Calculated properties

Compound & Symmetry & Method & Remark & Energy of mixing ΔE$_{mix}$ (reference states: PbS and SrS, both in space group Fm$\bar{3}$m) [meV per atom] \\
\hline
PbSrS$_2$ & P4/mmm, No. 123 & HSE & doubtful: it includes the strain energy of another functional's geometry & -21.80 \\